Formula & Symmetry & Theory & Result \\
\hline
rock-salt PbSe & Fm-3m, no. 225 & DFT-PBEsol & volume of the unit cell (Z = 4) 226.3 Å³ \\
C15 Au₂Bi & - & DFT-PBE & volume of the conventional unit cell (Z = 8) 528.5 Å³; volume per atom 22.02 Å³ \\
Mg16Zn16Te31S & Cmm2 & HSEsol & conventional cell volume 3871 Å³; number of formula units Z 2 \\
Ba₅Mg₄Ga & P4/mmm, no. 123 & DFT (r2SCAN) & volume of the unit cell 400.8 Å³; number of atoms in the cell 10 \\
Pt₁₂Pd₂Au & C2/m, no. 12 & EAM (force field) & cell volume (30 atoms) 453.2 Å³ \\
In₂Ga₂GeO₈ & C2/m, no. 12 & MACE-MPA-0 (machine-learned potential) & unit cell volume 337.0 Å³; number of atoms in the cell 26 \\
Ti₄CoHg₃ & P4/mmm, no. 123 & r2SCAN+rVV10 & volume of the unit cell (Z = 1) 137.2 Å³; volume per atom 17.15 Å³ \\
ordered Ba₀.₅Sr₀.₅TiO₃ & P4/mmm, no. 123 & DFT-PBE & unit cell volume 126.0 Å³; number of atoms in the cell 10 \\
tetragonal BaTiO3 & P4mm & SevenNet-l3i5 (machine-learned potential) & cell volume V 67.28 Å³; number of formula units Z 1 \\
KNaSO₄ & P-3m1, no. 164 & hybrid DFT (HSE06) & cell volume V 199.5 Å³; number of atoms in the cell 14 \\
Zr2Ir2BiAs & Pm & DFT (r2SCAN) & cell volume (24 atoms) 497.8 Å³ \\
Sr₂Au₂BiP & P-6m2, no. 187 & r2SCAN+rVV10 & conventional cell volume (Z = 1) 157.6 Å³ \\